Computed values

Calculations on orthorhombic HfGeTe4 (Cmc21, orthorhombic) with r2SCAN+rVV10 shifted to the HSE06 gap yield a theoretical absorption onset relative to the band gap of 0.39 eV, a direct-transition absorption onset at α = 10 × 10⁴ cm⁻¹ of 1.58 eV, a direct contribution to the absorption coefficient at 589 nm of 21 per μm and a η_max of an ideal 0.5 μm thick solar cell (direct transitions only) of 20.1 %.
Calculations on orthorhombic Rb2NbPdS4 (Fddd, orthorhombic) with r2SCAN+rVV10 shifted to the HSE06 gap yield a theoretical absorption onset relative to the band gap of 0.19 eV, a direct-transition absorption onset at α = 10 × 10⁴ cm⁻¹ of 1.32 eV and a η_max of an ideal 0.5 μm thick solar cell (direct transitions only) of 25.8 %.
Calculations on monoclinic LiCuF5 (C2/c, monoclinic) with r2SCAN shifted to the HSE06 gap yield a theoretical absorption onset relative to the band gap of 0.05 eV, a direct-transition absorption onset at α = 10 × 10⁴ cm⁻¹ of 2.33 eV, a direct contribution to the absorption coefficient at 589 nm of 0.00 per μm and a η_max of an ideal 0.5 μm thick solar cell (direct transitions only) of 15.6 %.
Calculations on orthorhombic KUWO6 (Imma, orthorhombic) with r2SCAN+U shifted to the HSE06 gap yield a theoretical absorption onset relative to the band gap of 1.56 eV, a direct-transition absorption onset at α = 10 × 10⁴ cm⁻¹ of 4.26 eV, a direct contribution to the absorption coefficient at 589 nm of 0.00 per μm and a η_max of an ideal 0.5 μm thick solar cell (direct transitions only) of 0.5 %.
Calculations on monoclinic Fe4OF7 (P21, monoclinic) with r2SCAN+U shifted to the HSE06 gap yield a theoretical absorption onset relative to the band gap of 0.44 eV, a direct-transition absorption onset at α = 10 × 10⁴ cm⁻¹ of 3.01 eV, a direct contribution to the absorption coefficient at 589 nm of 0.34 per μm and a η_max of an ideal 0.5 μm thick solar cell (direct transitions only) of 7.3 %.
Calculations on Ba2CdBiSb (Cmc21) with r2SCAN+rVV10 shifted to the HSE06 gap yield a theoretical absorption onset relative to the band gap of 0.21 eV, a direct-transition absorption onset at α = 10 × 10⁴ cm⁻¹ of 1.85 eV, a direct contribution to the absorption coefficient at 589 nm of 18 per μm and a η_max of an ideal 0.5 μm thick solar cell (direct transitions only) of 22.0 %.
Calculations on orthorhombic CsPrHgSe3 (Cmcm, orthorhombic) with r2SCAN+rVV10 shifted to the HSE06 gap (remark: 4f levels left out) yield a theoretical absorption onset relative to the band gap of 0.10 eV, a direct-transition absorption onset at α = 10 × 10⁴ cm⁻¹ of 3.15 eV, a direct contribution to the absorption coefficient at 589 nm of 0.00 per μm and a η_max of an ideal 0.5 μm thick solar cell (direct transitions only) of 15.2 %.
With r2SCAN shifted to the HSE06 gap, we obtain for tetragonal NaLi2VS4 (I-42m, tetragonal) a theoretical absorption onset relative to the band gap of 0.29 eV, a direct-transition absorption onset at α = 10 × 10⁴ cm⁻¹ of 2.79 eV, a direct contribution to the absorption coefficient at 589 nm of 0.00 per μm and a η_max of an ideal 0.5 μm thick solar cell (direct transitions only) of 7.7 %.
With r2SCAN+rVV10 shifted to the HSE06 gap, we obtain for monoclinic BiPaSe4 (P2/m, monoclinic) a theoretical absorption onset relative to the band gap of 0.37 eV, a direct-transition absorption onset at α = 10 × 10⁴ cm⁻¹ of 2.56 eV, a direct contribution to the absorption coefficient at 589 nm of 0.00 per μm and a η_max of an ideal 0.5 μm thick solar cell (direct transitions only) of 12.6 %.
Calculations on monoclinic Li2Co3MnO8 (C2/m, monoclinic) with r2SCAN+U shifted to the HSE06 gap yield a theoretical absorption onset relative to the band gap of 0.27 eV, a direct-transition absorption onset at α = 10 × 10⁴ cm⁻¹ of 2.82 eV, a direct contribution to the absorption coefficient at 589 nm of 0.00 per μm and a η_max of an ideal 0.5 μm thick solar cell (direct transitions only) of 9.4 %.
Calculations on monoclinic PbMnCl6 (C2/c, monoclinic) with r2SCAN+U+rVV10 shifted to the HSE06 gap yield a theoretical absorption onset relative to the band gap of 0.13 eV, a direct-transition absorption onset at α = 10 × 10⁴ cm⁻¹ of 2.38 eV, a direct contribution to the absorption coefficient at 589 nm of 1.8 per μm and a η_max of an ideal 0.5 μm thick solar cell (direct transitions only) of 20.1 %.
Calculations on Pb5S2Br6 (C2/m) with r2SCAN+rVV10 shifted to the HSE06 gap yield a theoretical absorption onset relative to the band gap of 0.40 eV, a direct-transition absorption onset at α = 10 × 10⁴ cm⁻¹ of 3.65 eV, a direct contribution to the absorption coefficient at 589 nm of 0.00 per μm and a η_max of an ideal 0.5 μm thick solar cell (direct transitions only) of 6.4 %.
Calculations on rhombohedral GdCuO3 (R-3c, rhombohedral) with r2SCAN shifted to the HSE06 gap yield a theoretical absorption onset relative to the band gap of 0.31 eV, a direct-transition absorption onset at α = 10 × 10⁴ cm⁻¹ of 2.48 eV, a direct contribution to the absorption coefficient at 589 nm of 0.00 per μm and a η_max of an ideal 0.5 μm thick solar cell (direct transitions only) of 12.7 %.
With r2SCAN shifted to the HSE06 gap, we obtain for monoclinic Li2PuF8 (C2/m, monoclinic) a theoretical absorption onset relative to the band gap of 0.30 eV, a direct-transition absorption onset at α = 10 × 10⁴ cm⁻¹ of 3.70 eV, a direct contribution to the absorption coefficient at 589 nm of 0.00 per μm and a η_max of an ideal 0.5 μm thick solar cell (direct transitions only) of 3.2 %.
With r2SCAN shifted to the HSE06 gap, we obtain for monoclinic Na2RhF8 (C2/m, monoclinic) a theoretical absorption onset relative to the band gap of 0.03 eV, a direct-transition absorption onset at α = 10 × 10⁴ cm⁻¹ of 3.13 eV, a direct contribution to the absorption coefficient at 589 nm of 0.00 per μm and a η_max of an ideal 0.5 μm thick solar cell (direct transitions only) of 10.1 %.
Calculations on monoclinic Th2PuN5 (C2/c, monoclinic) with r2SCAN shifted to the HSE06 gap yield a theoretical absorption onset relative to the band gap of 0.18 eV, a direct-transition absorption onset at α = 10 × 10⁴ cm⁻¹ of 1.87 eV, a direct contribution to the absorption coefficient at 589 nm of 17 per μm and a η_max of an ideal 0.5 μm thick solar cell (direct transitions only) of 28.6 %.
Calculations on orthorhombic Na2CaRuO4 (Imma, orthorhombic) with r2SCAN shifted to the HSE06 gap yield a theoretical absorption onset relative to the band gap of 0.69 eV, a direct-transition absorption onset at α = 10 × 10⁴ cm⁻¹ of 3.27 eV, a direct contribution to the absorption coefficient at 589 nm of 0.00 per μm and a η_max of an ideal 0.5 μm thick solar cell (direct transitions only) of 3.5 %.
With r2SCAN shifted to the HSE06 gap+SOC, we obtain for monoclinic GaHPo (Cm, monoclinic) a theoretical absorption onset relative to the band gap of 0.22 eV, a direct contribution to the absorption coefficient at 589 nm of 6.2 per μm and a η_max of an ideal 0.5 μm thick solar cell (direct transitions only) of 22.3 %.
Calculations on monoclinic Ba3YMo2O9 (C2/m, monoclinic) with r2SCAN+U shifted to the HSE06 gap yield a theoretical absorption onset relative to the band gap of 0.38 eV, a direct-transition absorption onset at α = 10 × 10⁴ cm⁻¹ of 3.03 eV, a direct contribution to the absorption coefficient at 589 nm of 6.5 per μm and a η_max of an ideal 0.5 μm thick solar cell (direct transitions only) of 23.2 %.
Calculations on Ca2GaMoO6 (P21/c) with r2SCAN+U shifted to the HSE06 gap yield a theoretical absorption onset relative to the band gap of 0.13 eV, a direct-transition absorption onset at α = 10 × 10⁴ cm⁻¹ of 2.21 eV, a direct contribution to the absorption coefficient at 589 nm of 6.3 per μm and a η_max of an ideal 0.5 μm thick solar cell (direct transitions only) of 15.7 %.
With r2SCAN shifted to the HSE06 gap, we obtain for tetragonal Ag3CuS2 (I41/a, tetragonal) a theoretical absorption onset relative to the band gap of 0.18 eV, a direct-transition absorption onset at α = 10 × 10⁴ cm⁻¹ of 2.63 eV, a direct contribution to the absorption coefficient at 589 nm of 0.74 per μm and a η_max of an ideal 0.5 μm thick solar cell (direct transitions only) of 18.2 %.
Calculations on monoclinic BaYAuSe3 (P21/m, monoclinic) with r2SCAN+rVV10 shifted to the HSE06 gap yield a theoretical absorption onset relative to the band gap of 0.11 eV, a direct-transition absorption onset at α = 10 × 10⁴ cm⁻¹ of 3.03 eV, a direct contribution to the absorption coefficient at 589 nm of 2.9 per μm and a η_max of an ideal 0.5 μm thick solar cell (direct transitions only) of 24.9 %.
With r2SCAN shifted to the HSE06 gap, we obtain for monoclinic BiCuO2 (C2/m, monoclinic) a theoretical absorption onset relative to the band gap of 0.59 eV, a direct-transition absorption onset at α = 10 × 10⁴ cm⁻¹ of 3.49 eV, a direct contribution to the absorption coefficient at 589 nm of 0.00 per μm and a η_max of an ideal 0.5 μm thick solar cell (direct transitions only) of 7.1 %.
Calculations on monoclinic CsHfS3 (C2/c, monoclinic) with r2SCAN+rVV10 shifted to the HSE06 gap yield a theoretical absorption onset relative to the band gap of 0.16 eV, a direct-transition absorption onset at α = 10 × 10⁴ cm⁻¹ of 3.26 eV, a direct contribution to the absorption coefficient at 589 nm of 0.00 per μm and a η_max of an ideal 0.5 μm thick solar cell (direct transitions only) of 6.0 %.
With r2SCAN+rVV10 shifted to the HSE06 gap, we obtain for monoclinic CdSb2S3Br2 (C2/m, monoclinic) a theoretical absorption onset relative to the band gap of 0.08 eV, a direct-transition absorption onset at α = 10 × 10⁴ cm⁻¹ of 2.86 eV, a direct contribution to the absorption coefficient at 589 nm of 0.00 per μm and a η_max of an ideal 0.5 μm thick solar cell (direct transitions only) of 16.7 %.
Calculations on monoclinic AgAsO3 (C2/c, monoclinic) with r2SCAN shifted to the HSE06 gap yield a theoretical absorption onset relative to the band gap of 0.58 eV, a direct-transition absorption onset at α = 10 × 10⁴ cm⁻¹ of 4.33 eV, a direct contribution to the absorption coefficient at 589 nm of 0.00 per μm and a η_max of an ideal 0.5 μm thick solar cell (direct transitions only) of 6.1 %.